Computed values

Calculations on HfNb5N6 in P-6m2, hexagonal with DFT-PBE yield a conventional cell volume (12 atoms) of 131.6 Å³ and a volume per atom of 10.97 Å³.

With DFT-PBEsol, we obtain for bcc Rb a unit-cell volume of 172.5 Å³ and a number of atoms in the cell of 2.

With DFT-PBEsol, we obtain for Ta3NbW2Ag2 in Pmm2, orthorhombic a volume of the unit cell (8 atoms) of 135.7 Å³.

Calculations on TiMo2 in Fmmm, orthorhombic with EAM (force field) yield a cell volume V (12 atoms) of 194.3 Å³.

Calculations on TaMnSi in Pnma with DFT-r2SCAN yield a conventional cell volume of 166.4 Å³ and a number of atoms in the cell of 12.

Calculations on GaBF4 in I-42m, tetragonal with DFT-r2SCAN yield a unit-cell volume of 184.0 Å³ and a number of formula units Z of 2.

With DFT (LDA), we obtain for NaCaCdAs in F-43m a volume of the unit cell (16 atoms) of 355.2 Å³ and a volume per atom of 22.20 Å³.

Calculations on K2PbZn2S4 in C2/m, monoclinic with DFT-r2SCAN yield a volume of the unit cell (Z = 2) of 451.6 Å³.